First-principles data

[r2SCAN+rVV10] Li3AuS2 [Ibam, #72]: electron effective mass = 0.42 m_e
[DFT (PBEsol)] CdZn2S2Te [P3m1, #156] (remark: doubtful: the gap is so narrow that the bands may be inverted): electron effective mass = 0.09 m_e
[DFT (r2SCAN)] YSBr [Pmmn, #59]: electron effective mass = 0.84 m_e
[r2SCAN+rVV10] PbAs2O6 [P-31m, #162]: electron effective mass = 0.39 m_e
[DFT (PBEsol)] anhydrous beryllium sulfate [I-4, #82]: electron effective mass = 0.61 m_e
[GLLB-SC] SrAlGeH [P3m1], +2% biaxial strain in the (0001) plane: electron effective mass = 0.25 m_e
[LDA (VWN)] cubic perovskite cesium cadmium tribromide: electron effective mass = 0.13 m_e
[GLLB-SC] vacancy-ordered double perovskite cesium chlorostannate [Fm-3m, #225], under 3 GPa pressure: electron effective mass = 0.48 m_e